Formula	Symmetry	Theory	Result
Cs2CdBr4	Ama2	DFT (PBE)	cell volume V 1309 Å³; number of atoms in the cell 28; volume per atom 46.76 Å³
KSc$_{4}$B$_{4}$O$_{2}$N	#164	DFT (r2SCAN)	conventional cell volume 137.4 Å³; number of atoms in the cell 12; volume per atom 11.45 Å³
SrZnAl2S5	P21/c	DFT (r2SCAN)	volume of the conventional unit cell (Z = 4) 827.3 Å³; volume per atom 22.98 Å³
TmB18C3	Imma	DFT (r2SCAN)	unit cell volume 1322 Å³; number of formula units Z 8; volume per atom 7.510 Å³
Si$_{2}$H$_{2}$Cl$_{4}$	#14	r2SCAN+D3(BJ)	cell volume 368.2 Å³; number of formula units Z 2; volume per atom 23.01 Å³
LaV$_{2}$Al$_{20}$	#227	revTPSS	conventional cell volume (Z = 8) 3038 Å³; volume per atom 16.51 Å³
orthorhombic Cu$_{2}$GeSe$_{3}$	-	r2SCAN+rVV10	unit cell volume 255.1 Å³; number of atoms in the cell 12; volume per atom 21.26 Å³
PbZrO3	R3c	vdW-DF-C09	unit cell volume (hexagonal axes, Z = 6) 426.8 Å³